DFT results

crystal; space group; theory; remark; result
HgS₄Sn₃; P4̄3m; PET-OMAD-S (machine-learned potential); -; "volume of the unit cell 247.6 Å³; number of atoms in the cell 8"
F₂OV; P3₁21; GGA-PBE; -; "unit cell volume (Z = 3) 162.1 Å³; volume per atom 13.51 Å³"
ordered W₀.₅Mo₀.₅Te₂; Pmn2₁; rev-vdW-DF2; -; "cell volume V 310.5 Å³; number of atoms in the cell 12; volume per atom 25.88 Å³"
InSbS3; Pmn21; PET-OMAD-S+D3(BJ) (machine-learned potential); -; conventional cell volume (Z = 4) 441.9 Å³
GeLiP; P6₃mc; rev-vdW-DF2; -; "volume of the unit cell 112.1 Å³; number of formula units Z 2"
α-TeO2; P41212; SevenNet-l3i5 (machine-learned potential); -; unit-cell volume (12 atoms) 188.4 Å³
MoSSe; P-3m1; optB88-vdW; -; unit cell volume (6 atoms) 120.2 Å³
InMgPt₂; Pmm2; GGA-PBEsol; -; "cell volume V (4 atoms) 65.88 Å³; volume per atom 16.47 Å³"
Ta3Sn2PbSe6; P-62m; HSE; -; "unit cell volume (Z = 1) 285.2 Å³; volume per atom 23.77 Å³"
NaCa₁₃Cm(O₂)₁₅; I4; r²SCAN; -; "volume of the unit cell 1112 Å³; number of atoms in the cell 90; volume per atom 12.35 Å³"
K₃Nd₃S₈U; R3̄m; r2SCAN+rVV10; -; "unit cell volume (hexagonal axes, Z = 3) 1307 Å³; volume per atom 29.04 Å³"
AsPPdRb₂; P2₁/m; GGA-PBEsol; -; "conventional cell volume 289.0 Å³; number of formula units Z 2"
MgRh₅Zn₆; Immm; r²SCAN; -; "volume of the unit cell 327.1 Å³; number of formula units Z 2; volume per atom 13.63 Å³"
AlO₃Sc; R3c; rSCAN; -; unit cell volume (hexagonal axes, 30 atoms) 291.2 Å³
AgPY; P6̄m2; HSE; -; unit cell volume (Z = 1) 60.11 Å³
As₂CdRbTi; Pbcm; r²SCAN; -; "conventional cell volume 1990 Å³; number of atoms in the cell 80; volume per atom 24.87 Å³"
C₁₄H₁₀Li₂O₆; P2₁/c; r2SCAN+rVV10; -; "unit cell volume 592.6 Å³; number of formula units Z 2"
BaBi2S4; R-3m; DFT-LDA; -; volume of the conventional unit cell (hexagonal axes, Z = 3) 553.6 Å³
Al₂PdRu₂; Fmm2; HSE; -; unit cell volume (Z = 4) 271.5 Å³
RuSi₃Zr₃; C2/m; PET-OMat-S (machine-learned potential); -; volume of the conventional unit cell (Z = 4) 484.1 Å³
Ba2Os3O8; C2/m; GGA-PBEsol; -; cell volume V (Z = 2) 387.3 Å³
Ca₃La₃Sb₄; P4/nmm; r²SCAN; -; "unit cell volume 665.0 Å³; number of atoms in the cell 20"
Mo₂S₂Te₄W; P3m1; vdW-DF2; -; volume of the unit cell (9 atoms) 239.4 Å³
AlAs₂Ga₂Sb; Imm2; GGA-PBE; -; "conventional cell volume (12 atoms) 309.2 Å³; volume per atom 25.77 Å³"
Al₃Co₄Fe; Im3̄m; r²SCAN; -; unit cell volume (16 atoms) 180.5 Å³
Cd₃Cl₈Co; R3̄m; r2SCAN+U+rVV10; -; "cell volume (hexagonal axes, 36 atoms) 857.5 Å³; volume per atom 23.82 Å³"
Al₂Cu₂SSeTe₂; C2; PET-OMat-S (machine-learned potential); -; "cell volume V 384.0 Å³; number of formula units Z 2; volume per atom 24.00 Å³"
AlAu₃Ga₅La₃; Cm; r²SCAN; -; "unit cell volume (24 atoms) 534.6 Å³; volume per atom 22.28 Å³"
RuCo2NiSi8; P4/mmm; GFN1-xTB (tight binding); doubtful: it relaxed to a cell whose proportions differ from the given one's by over 8%; "cell volume V 176.9 Å³; number of atoms in the cell 12; volume per atom 14.74 Å³"
AgIrTi₄; P4/mmm; r2SCAN+SOC; -; cell volume (6 atoms) 97.72 Å³
Ca2Bi3; C2/m; HSE; -; "unit cell volume (Z = 2) 323.6 Å³; volume per atom 32.36 Å³"
CuNaO; I4/mmm; r²SCAN; -; volume of the unit cell (24 atoms) 357.1 Å³